{"compound": "TaNb10", "space_group": "No. 12", "method": "r2SCAN meta-GGA", "E above hull [meV/atom]": 0.0, "cohesive energy E_c [eV per atom]": 6.57, "D(E_F) [per eV per atom]": 1.38, "unrenormalized Sommerfeld coefficient γ_0 [mJ/(mol K²)]": 35.9, "D_calc [g/cm^3]": 9.30, "formation energy E_f calculated with spin–orbit coupling (SOC) [eV per atom]": -0.002}
{"compound": "Nb2NiP", "space_group": "No. 11", "method": "r2SCAN meta-GGA", "E above hull [meV/atom]": 0.0, "cohesive energy E_c [eV per atom]": 6.02, "D(E_F) [per eV per atom]": 0.53, "unrenormalized Sommerfeld coefficient γ_0 [mJ/(mol K²)]": 5.00, "D_calc [g/cm^3]": 7.91}
{"compound": "SrLaCu2Sb2", "space_group": "No. 164", "method": "r²SCAN+rVV10", "E above hull [meV/atom]": 49, "cohesive energy E_c [eV per atom]": 4.21, "D(E_F) [per eV per atom]": 0.37, "unrenormalized Sommerfeld coefficient γ_0 [mJ/(mol K²)]": 5.28, "D_calc [g/cm^3]": 6.58, "formation energy E_f calculated with spin–orbit coupling (SOC) [eV per atom]": -0.873}
{"compound": "BaCaPdAl", "space_group": "No. 160", "method": "r²SCAN+rVV10", "E above hull [meV/atom]": 110, "cohesive energy E_c [eV per atom]": 3.60, "D(E_F) [per eV per atom]": 0.77, "unrenormalized Sommerfeld coefficient γ_0 [mJ/(mol K²)]": 7.24, "D_calc [g/cm^3]": 3.89}
{"compound": "Ni2PdZn4", "space_group": "No. 139", "method": "r2SCAN meta-GGA", "E above hull [meV/atom]": 75, "cohesive energy E_c [eV per atom]": 3.02, "D(E_F) [per eV per atom]": 0.35, "unrenormalized Sommerfeld coefficient γ_0 [mJ/(mol K²)]": 5.81, "D_calc [g/cm^3]": 8.37}
{"compound": "Au6Al2Ge", "space_group": "No. 12", "method": "r2SCAN meta-GGA", "E above hull [meV/atom]": 72, "cohesive energy E_c [eV per atom]": 3.67, "D(E_F) [per eV per atom]": 0.28, "unrenormalized Sommerfeld coefficient γ_0 [mJ/(mol K²)]": 5.94, "D_calc [g/cm^3]": 13.31, "formation energy E_f calculated with spin–orbit coupling (SOC) [eV per atom]": -0.166}
{"compound": "BaEuHgTe3", "space_group": "No. 63", "method": "r²SCAN+rVV10", "E above hull [meV/atom]": 10, "cohesive energy E_c [eV per atom]": 3.56, "D(E_F) [per eV per atom]": 0.13, "unrenormalized Sommerfeld coefficient γ_0 [mJ/(mol K²)]": 1.92, "D_calc [g/cm^3]": 6.91, "formation energy E_f calculated with spin–orbit coupling (SOC) [eV per atom]": -1.414}
{"compound": "Pb2La4I3", "space_group": "No. 164", "method": "r²SCAN+rVV10", "E above hull [meV/atom]": 14, "cohesive energy E_c [eV per atom]": 4.31, "D(E_F) [per eV per atom]": 0.28, "unrenormalized Sommerfeld coefficient γ_0 [mJ/(mol K²)]": 6.03, "D_calc [g/cm^3]": 6.51, "formation energy E_f calculated with spin–orbit coupling (SOC) [eV per atom]": -1.272}
{"compound": "Ti4Cr2Si5", "space_group": "No. 72", "method": "r2SCAN meta-GGA", "E above hull [meV/atom]": 18, "cohesive energy E_c [eV per atom]": 5.09, "D(E_F) [per eV per atom]": 0.51, "unrenormalized Sommerfeld coefficient γ_0 [mJ/(mol K²)]": 13.3, "D_calc [g/cm^3]": 4.77}
{"compound": "Sc6IrCu5", "space_group": "Cmmm", "method": "r2SCAN meta-GGA", "E above hull [meV/atom]": 3, "cohesive energy E_c [eV per atom]": 4.66, "D(E_F) [per eV per atom]": 0.65, "unrenormalized Sommerfeld coefficient γ_0 [mJ/(mol K²)]": 18.5, "D_calc [g/cm^3]": 6.38, "formation energy E_f calculated with spin–orbit coupling (SOC) [eV per atom]": -0.426}
{"compound": "Pd2AsSe3", "space_group": "No. 12", "method": "r2SCAN meta-GGA", "E above hull [meV/atom]": 99, "cohesive energy E_c [eV per atom]": 3.36, "D(E_F) [per eV per atom]": 0.36, "unrenormalized Sommerfeld coefficient γ_0 [mJ/(mol K²)]": 5.04, "D_calc [g/cm^3]": 7.31}
{"compound": "CuMg30VO32", "space_group": "No. 123", "method": "r²SCAN+U", "E above hull [meV/atom]": 33, "D(E_F) [per eV per atom]": 0.14, "unrenormalized Sommerfeld coefficient γ_0 [mJ/(mol K²)]": 21.8, "D_calc [g/cm^3]": 3.77}
{"compound": "V3P", "space_group": "No. 86", "method": "r2SCAN meta-GGA", "E above hull [meV/atom]": 0.0, "cohesive energy E_c [eV per atom]": 5.09, "D(E_F) [per eV per atom]": 0.64, "unrenormalized Sommerfeld coefficient γ_0 [mJ/(mol K²)]": 6.08, "D_calc [g/cm^3]": 5.99}
{"compound": "ScPt2In", "space_group": "No. 225", "method": "r2SCAN meta-GGA", "E above hull [meV/atom]": 12, "cohesive energy E_c [eV per atom]": 5.46, "D(E_F) [per eV per atom]": 0.43, "unrenormalized Sommerfeld coefficient γ_0 [mJ/(mol K²)]": 4.04, "D_calc [g/cm^3]": 13.01, "formation energy E_f calculated with spin–orbit coupling (SOC) [eV per atom]": -0.972}
{"compound": "Mg4RhBi", "space_group": "No. 15", "method": "r2SCAN meta-GGA", "E above hull [meV/atom]": 66, "cohesive energy E_c [eV per atom]": 2.72, "D(E_F) [per eV per atom]": 0.30, "unrenormalized Sommerfeld coefficient γ_0 [mJ/(mol K²)]": 4.20, "D_calc [g/cm^3]": 4.62, "formation energy E_f calculated with spin–orbit coupling (SOC) [eV per atom]": -0.281}
{"compound": "BaSrGa2Ge2", "space_group": "No. 194", "method": "r2SCAN meta-GGA", "E above hull [meV/atom]": 3, "cohesive energy E_c [eV per atom]": 3.52, "D(E_F) [per eV per atom]": 0.47, "unrenormalized Sommerfeld coefficient γ_0 [mJ/(mol K²)]": 6.72, "D_calc [g/cm^3]": 5.36}
{"compound": "UMn2Al10", "space_group": "Cmcm", "method": "r2SCAN meta-GGA", "E above hull [meV/atom]": 0.0, "cohesive energy E_c [eV per atom]": 3.92, "D(E_F) [per eV per atom]": 0.48, "unrenormalized Sommerfeld coefficient γ_0 [mJ/(mol K²)]": 14.8, "D_calc [g/cm^3]": 4.91, "formation energy E_f calculated with spin–orbit coupling (SOC) [eV per atom]": -0.243}
{"compound": "WB2", "space_group": "No. 166", "method": "r2SCAN meta-GGA", "E above hull [meV/atom]": 18, "cohesive energy E_c [eV per atom]": 7.13, "D(E_F) [per eV per atom]": 0.11, "unrenormalized Sommerfeld coefficient γ_0 [mJ/(mol K²)]": 0.75, "D_calc [g/cm^3]": 11.92, "formation energy E_f calculated with spin–orbit coupling (SOC) [eV per atom]": -0.339, "experimental value": "WB2 (hexagonal): density 12.75 g/cm³"}
{"compound": "AuSbTe4", "space_group": "C2/m", "method": "r²SCAN+rVV10", "E above hull [meV/atom]": 76, "cohesive energy E_c [eV per atom]": 2.78, "D(E_F) [per eV per atom]": 0.29, "unrenormalized Sommerfeld coefficient γ_0 [mJ/(mol K²)]": 4.08, "D_calc [g/cm^3]": 7.46, "formation energy E_f calculated with spin–orbit coupling (SOC) [eV per atom]": -0.013}
{"compound": "NaCa5O6", "space_group": "No. 12", "method": "r2SCAN meta-GGA", "E above hull [meV/atom]": 70, "cohesive energy E_c [eV per atom]": 5.19, "D(E_F) [per eV per atom]": 0.63, "unrenormalized Sommerfeld coefficient γ_0 [mJ/(mol K²)]": 17.8, "D_calc [g/cm^3]": 3.21}
{"compound": "Sc6PSe2S3", "space_group": "No. 12", "method": "r2SCAN meta-GGA", "E above hull [meV/atom]": 27, "cohesive energy E_c [eV per atom]": 5.43, "D(E_F) [per eV per atom]": 0.39, "unrenormalized Sommerfeld coefficient γ_0 [mJ/(mol K²)]": 10.9, "D_calc [g/cm^3]": 4.09}
{"compound": "V12As7", "space_group": "P-6", "method": "r2SCAN meta-GGA", "E above hull [meV/atom]": 44, "cohesive energy E_c [eV per atom]": 4.56, "D(E_F) [per eV per atom]": 0.49, "unrenormalized Sommerfeld coefficient γ_0 [mJ/(mol K²)]": 21.8, "D_calc [g/cm^3]": 6.89}
{"compound": "SrPd4SnP2", "space_group": "P4/mmm", "method": "r2SCAN meta-GGA", "E above hull [meV/atom]": 49, "cohesive energy E_c [eV per atom]": 4.25, "D(E_F) [per eV per atom]": 0.39, "unrenormalized Sommerfeld coefficient γ_0 [mJ/(mol K²)]": 7.44, "D_calc [g/cm^3]": 7.89, "formation energy E_f calculated with spin–orbit coupling (SOC) [eV per atom]": -0.720}
{"compound": "Y6RhPd2", "space_group": "No. 14", "method": "r2SCAN meta-GGA", "E above hull [meV/atom]": 55, "cohesive energy E_c [eV per atom]": 4.85, "D(E_F) [per eV per atom]": 0.78, "unrenormalized Sommerfeld coefficient γ_0 [mJ/(mol K²)]": 16.65, "D_calc [g/cm^3]": 5.81}
{"compound": "CrNi4Pt7", "space_group": "P-1", "method": "r2SCAN meta-GGA", "E above hull [meV/atom]": 67, "cohesive energy E_c [eV per atom]": 5.29, "D(E_F) [per eV per atom]": 0.95, "unrenormalized Sommerfeld coefficient γ_0 [mJ/(mol K²)]": 27.0, "D_calc [g/cm^3]": 16.53, "formation energy E_f calculated with spin–orbit coupling (SOC) [eV per atom]": -0.124}
{"compound": "Sc5TiPt6", "space_group": "No. 71", "method": "r2SCAN meta-GGA", "E above hull [meV/atom]": 50, "cohesive energy E_c [eV per atom]": 6.13, "D(E_F) [per eV per atom]": 0.70, "unrenormalized Sommerfeld coefficient γ_0 [mJ/(mol K²)]": 19.8, "D_calc [g/cm^3]": 11.42, "formation energy E_f calculated with spin–orbit coupling (SOC) [eV per atom]": -1.201}
{"compound": "Ni2PtTe6", "space_group": "No. 12", "method": "r²SCAN+rVV10", "E above hull [meV/atom]": 6, "cohesive energy E_c [eV per atom]": 3.74, "D(E_F) [per eV per atom]": 0.47, "unrenormalized Sommerfeld coefficient γ_0 [mJ/(mol K²)]": 9.90, "D_calc [g/cm^3]": 8.49, "formation energy E_f calculated with spin–orbit coupling (SOC) [eV per atom]": -0.290}
{"compound": "VW2Mo3", "space_group": "No. 65", "method": "r2SCAN meta-GGA", "E above hull [meV/atom]": 8, "cohesive energy E_c [eV per atom]": 6.32, "D(E_F) [per eV per atom]": 0.45, "unrenormalized Sommerfeld coefficient γ_0 [mJ/(mol K²)]": 6.30, "D_calc [g/cm^3]": 12.77, "formation energy E_f calculated with spin–orbit coupling (SOC) [eV per atom]": -0.065}
{"compound": "La2Pt4Ga3Sb", "space_group": "No. 115", "method": "r2SCAN meta-GGA", "E above hull [meV/atom]": 33, "cohesive energy E_c [eV per atom]": 5.21, "D(E_F) [per eV per atom]": 0.50, "unrenormalized Sommerfeld coefficient γ_0 [mJ/(mol K²)]": 11.8, "D_calc [g/cm^3]": 11.33, "formation energy E_f calculated with spin–orbit coupling (SOC) [eV per atom]": -1.026}
{"compound": "HfZr5Al2", "space_group": "Pbam", "method": "r2SCAN meta-GGA", "E above hull [meV/atom]": 14, "cohesive energy E_c [eV per atom]": 5.55, "D(E_F) [per eV per atom]": 0.70, "unrenormalized Sommerfeld coefficient γ_0 [mJ/(mol K²)]": 13.20, "D_calc [g/cm^3]": 6.86, "formation energy E_f calculated with spin–orbit coupling (SOC) [eV per atom]": -0.297}
{"compound": "Ca2PtAl", "space_group": "No. 160", "method": "r²SCAN+rVV10", "E above hull [meV/atom]": 79, "cohesive energy E_c [eV per atom]": 4.27, "D(E_F) [per eV per atom]": 0.66, "unrenormalized Sommerfeld coefficient γ_0 [mJ/(mol K²)]": 6.24, "D_calc [g/cm^3]": 4.33, "formation energy E_f calculated with spin–orbit coupling (SOC) [eV per atom]": -0.682}
{"compound": "Ti2Pt", "space_group": "No. 139", "method": "r2SCAN meta-GGA", "E above hull [meV/atom]": 53, "cohesive energy E_c [eV per atom]": 5.77, "D(E_F) [per eV per atom]": 0.52, "unrenormalized Sommerfeld coefficient γ_0 [mJ/(mol K²)]": 3.66, "D_calc [g/cm^3]": 10.15, "formation energy E_f calculated with spin–orbit coupling (SOC) [eV per atom]": -0.751}